Mg₃Pd₄Si (space group I4/mmm, no. 139); DFT (r2SCAN); shear modulus: 33.2 GPa; Young's modulus E: 91.1 GPa; lateral contraction ratio ν: 0.37; ρ_calc: 7.26 g cm⁻³; bulk modulus −V(∂P/∂V): 118 GPa; universal anisotropic index: 4.2
Sr₂NdTaO₆ (space group P2₁/c, no. 14); DFT (r2SCAN); shear modulus: 68.9 GPa; Young's modulus E: 178 GPa; lateral contraction ratio ν: 0.29; ρ_calc: 6.70 g cm⁻³; bulk modulus −V(∂P/∂V): 140 GPa; universal anisotropic index: 0.28